DFT results

orthorhombic HfNb3Si4 (Pmmm, orthorhombic) was studied in PET-OMAD-S (machine-learned potential), where its unit cell volume equals 127.1 Å³ and its number of formula units Z equals 1.
trigonal La2Al2Pb3Ge (P3m1, trigonal) was studied in PET-OMAD-S (machine-learned potential), where its unit cell volume equals 221.0 Å³, its number of atoms in the cell equals 8 and its volume per atom equals 27.62 Å³.
tetragonal UGeTe (I4/mmm, tetragonal) was studied in r²SCAN+rVV10, where its unit cell volume (Z = 4) equals 301.3 Å³.
Within GGA-PBE, L12 La3In is found to have a unit cell volume (4 atoms) of 130.8 Å³ and a volume per atom of 32.70 Å³.
Within r²SCAN, triclinic Zn3AuGaS5 (P1, triclinic) is found to have a unit cell volume (20 atoms) of 407.6 Å³.
RuAl2 (I4/mmm) was studied in HISS, where its unit cell volume (Z = 2) equals 80.75 Å³ and its volume per atom equals 13.46 Å³.
Within GGA-PBEsol, Y3ScAg2 (P4/mmm) is found to have a unit cell volume of 147.0 Å³ and a number of formula units Z of 1.
Within Stillinger-Weber (force field), Cd2Hg2STe3 (Pm) is found to have a unit cell volume of 250.8 Å³ and a number of atoms in the cell of 8.
Within LDA, trigonal InAlBP3 (P3m1, trigonal) is found to have a unit cell volume of 111.2 Å³ and a number of atoms in the cell of 6.
cubic Lu2Pb2O7 (Fd-3m, cubic) was studied in GGA-PBEsol, where its unit cell volume (88 atoms) equals 1178 Å³.
hexagonal BaAu2 (P6/mmm, hexagonal) was studied in HSE06, where its unit cell volume (3 atoms) equals 86.75 Å³ and its volume per atom equals 28.92 Å³.
Within HSE06, tetragonal AgBSe2 (I-42d, tetragonal) is found to have a unit cell volume (16 atoms) of 304.7 Å³.
tetragonal Zr3Ga2 (P4/mbm, tetragonal) was studied in GGA-PBEsol, where its unit cell volume (Z = 2) equals 193.6 Å³ and its volume per atom equals 19.36 Å³.
Within rVV10, orthorhombic MnOBr (Pmmn, orthorhombic) is found to have a unit cell volume (6 atoms) of 108.4 Å³ and a volume per atom of 18.06 Å³.
hexagonal Sr2Pd6CuAg3 (P-6m2, hexagonal) was studied in MACE-MPA-0 (machine-learned potential), where its unit cell volume equals 237.2 Å³ and its number of formula units Z equals 1.
orthorhombic YCo2Ga3 (Cmcm, orthorhombic) was studied in r²SCAN, where its unit cell volume (Z = 4) equals 374.9 Å³ and its volume per atom equals 15.62 Å³.
orthorhombic Sc6OsZn5 (Cmmm, orthorhombic) was studied in r²SCAN, where its unit cell volume (Z = 2) equals 433.9 Å³.
Within HSE06, rhombohedral RbNa2LiSc4O8 (R3m, rhombohedral) is found to have a unit cell volume (hexagonal axes, 48 atoms) of 587.5 Å³.
cubic InSe (indium monoselenide) (F-43m, cubic) was studied in rVV10, where its unit cell volume equals 286.9 Å³ and its number of formula units Z equals 4.
Within GGA-PBEsol, Pd10InHgSe2 (I4/mmm) is found to have a unit cell volume of 451.4 Å³ and a number of atoms in the cell of 28.
Within GGA-PBEsol, SnGe2SiO8 (P3m1) is found to have a unit cell volume of 259.7 Å³, a number of formula units Z of 1 and a volume per atom of 21.64 Å³.
orthorhombic BaTi4O9 (barium tetratitanate) (Pmmn, orthorhombic) was studied in rigid-ion Morse (force field), where its unit cell volume (28 atoms) equals 359.2 Å³.
wurtzite indium nitride was studied in GGA-PBEsol, where its unit cell volume equals 63.13 Å³ and its number of formula units Z equals 2.
monoclinic NaLi2Fe3O6 (C2/m, monoclinic) was studied in GGA-PBEsol (remark: doubtful), where its unit cell volume equals 212.6 Å³ and its number of atoms in the cell equals 24.
orthorhombic CoCuO4 (Cmmm, orthorhombic) was studied in r²SCAN, where its unit cell volume equals 110.0 Å³, its number of formula units Z equals 2 and its volume per atom equals 9.166 Å³.
tetragonal V2WRe (P4_2/mmc, tetragonal) was studied in r²SCAN, where its unit cell volume (Z = 2) equals 116.0 Å³.
Within r²SCAN+rVV10, rhombohedral Er2TeSe (R-3m, rhombohedral) is found to have a unit cell volume (hexagonal axes, 12 atoms) of 301.9 Å³.
Within GGA-PBEsol, Ba3PbO4 (Amm2) is found to have a unit cell volume of 320.3 Å³ and a number of atoms in the cell of 16.
triclinic C17H18O (P-1, triclinic) was studied in r²SCAN+rVV10, where its unit cell volume equals 621.4 Å³ and its number of atoms in the cell equals 72.
Bi3SbS6 (Pm) was studied in r²SCAN+rVV10, where its unit cell volume equals 1034 Å³ and its number of formula units Z equals 4.
Within MACE-MPA-0 (machine-learned potential), orthorhombic SnSiO4 (Cmmm, orthorhombic) is found to have a unit cell volume (12 atoms) of 122.6 Å³.
monoclinic CoPd3Sn4 (Pm, monoclinic) was studied in r²SCAN, where its unit cell volume equals 151.1 Å³ and its number of atoms in the cell equals 8.